Computed values

When tetragonal BaPd₂S₃ in P4₁2₁2 is calculated with r2SCAN, the electron density of states mass is 3.5 m_e, the effective density of conduction states at 300 K is 1.7e+20 per cm³, the distance to the next conduction band is 0.00 eV, the hole mass is 1.3 m_e, the hole density of states mass is 1.2 m_e and the effective density of valence states at 300 K is 3.3e+19 per cm³.
We ran r2SCAN+rVV10 on monoclinic Ba₂CaAl₂As₄ in C2/m and found that its electron density of states mass is 0.46 m_e, its effective density of conduction states at 300 K is 7.8e+18 per cm³, its distance to the next conduction band is 0.97 eV, its hole mass is 0.75 m_e, its hole density of states mass is 1.6 m_e and its effective density of valence states at 300 K is 4.9e+19 per cm³.
We ran r2SCAN on orthorhombic Rb₂KNaH₄ in Cmcm and found that its electron density of states mass is 1.7 m_e, its effective density of conduction states at 300 K is 5.4e+19 per cm³, its distance to the next conduction band is 0.45 eV, its hole mass is 2.2 m_e, its hole density of states mass is 2.6 m_e and its effective density of valence states at 300 K is 1.1e+20 per cm³.
When tetragonal LiCm₅S₈ in I4̄ is calculated with r2SCAN, the electron density of states mass is 0.48 m_e, the effective density of conduction states at 300 K is 8.5e+18 per cm³, the distance to the next conduction band of its spin is 0.31 eV, the distance to the conduction bottom of the other spin is 0.11 eV, the hole mass is 0.56 m_e and the hole density of states mass is 0.63 m_e.
We ran r2SCAN+rVV10 on monoclinic K₃Pb₂NbS₆ in C2/m and found that its electron density of states mass is 8.9 m_e, its effective density of conduction states at 300 K is 6.6e+20 per cm³, its distance to the next conduction band is 0.00 eV, its hole mass is 0.35 m_e, its hole density of states mass is 2.3 m_e and its effective density of valence states at 300 K is 9e+19 per cm³.
We ran r2SCAN+rVV10 on cubic Cs₄SrSn₃Br₁₂ in Im3̄m and found that its electron density of states mass is 1.5 m_e, its effective density of conduction states at 300 K is 4.8e+19 per cm³, its distance to the next conduction band is 0.00 eV, its hole mass is 0.23 m_e, its hole density of states mass is 0.22 m_e and its effective density of valence states at 300 K is 2.5e+18 per cm³.
When trigonal K₃Ag₂CeCl₉ in P3̄m1 is calculated with r2SCAN+rVV10, the electron density of states mass is 30 m_e, the effective density of conduction states at 300 K is 4.2e+21 per cm³, the distance to the next conduction band is 0.22 eV, the hole mass is 5.5 m_e, the hole density of states mass is 8.8 m_e and the effective density of valence states at 300 K is 6.5e+20 per cm³.
When orthorhombic CdSbS₂Cl in Pnma is calculated with r2SCAN, the electron density of states mass is 1.1 m_e, the effective density of conduction states at 300 K is 3e+19 per cm³, the distance to the next conduction band is 0.00 eV, the hole mass is 2.6 m_e, the hole density of states mass is 4.1 m_e and the effective density of valence states at 300 K is 2.1e+20 per cm³.
When Cr3Am(BO3)4 in C2 is calculated with r2SCAN+U, the electron density of states mass is 15 m_e, the effective density of conduction states at 300 K is 1.5e+21 per cm³, the distance to the next conduction band of its spin is 1.82 eV, the distance to the conduction bottom of the other spin is 2.52 eV, the hole mass is 13 m_e and the hole density of states mass is 5.6 m_e.
When rhombohedral CsPbSeF in R3̄m is calculated with r2SCAN+rVV10, the electron density of states mass is 6.5 m_e, the effective density of conduction states at 300 K is 4.1e+20 per cm³, the distance to the next conduction band is 0.35 eV, the hole mass is 0.92 m_e, the hole density of states mass is 3.9 m_e and the effective density of valence states at 300 K is 1.9e+20 per cm³.
When cubic RbLi₃Cd₄F₁₂ in Im3̄ is calculated with r2SCAN, the electron density of states mass is 0.53 m_e, the effective density of conduction states at 300 K is 9.7e+18 per cm³, the distance to the next conduction band is 3.49 eV, the hole mass is 2.2 m_e, the hole density of states mass is 5.3 m_e and the effective density of valence states at 300 K is 3.1e+20 per cm³.
We ran r2SCAN+U on monoclinic Na₃Mn(BO₃)(PO₄) in P2₁/m and found that its electron density of states mass is 18 m_e, its effective density of conduction states at 300 K is 2e+21 per cm³, its distance to the next conduction band of its spin is 0.01 eV, its hole mass is 8.9 m_e, its hole density of states mass is 15 m_e and its effective density of valence states at 300 K is 1.4e+21 per cm³.
When tetragonal MnTaNbO₆ in P4₂nm is calculated with r2SCAN+U, the electron density of states mass is 2.2 m_e, the effective density of conduction states at 300 K is 8.4e+19 per cm³, the distance to the next conduction band of its spin is 0.05 eV, the hole mass is 4.1 m_e, the hole density of states mass is 3.2 m_e and the effective density of valence states at 300 K is 1.4e+20 per cm³.
We ran r2SCAN on tetragonal TbY₄N₅ in I4/mmm and found that its electron density of states mass is 0.59 m_e, its effective density of conduction states at 300 K is 1.1e+19 per cm³, its distance to the next conduction band is 0.24 eV, its hole mass is 0.51 m_e, its hole density of states mass is 1.2 m_e and its effective density of valence states at 300 K is 3.2e+19 per cm³.
When orthorhombic TlV₂SbO₈ in Pnma is calculated with r2SCAN, the electron density of states mass is 6.4 m_e, the effective density of conduction states at 300 K is 4e+20 per cm³, the distance to the next conduction band is 0.00 eV, the hole mass is 12 m_e, the hole density of states mass is 20 m_e and the effective density of valence states at 300 K is 2.2e+21 per cm³.
When Dy4B6O15 in C2/c is calculated with r2SCAN, the electron density of states mass is 2.9 m_e, the effective density of conduction states at 300 K is 1.2e+20 per cm³, the distance to the next conduction band is 0.00 eV, the hole mass is 6.5 m_e, the hole density of states mass is 5.5 m_e and the effective density of valence states at 300 K is 3.2e+20 per cm³.